Calculated properties

crystal, symmetry, theory, average bond length from Te to its 4 closest atoms [angstrom]
Cd4Hg4TeS7, No. 1, HSE06, 2.774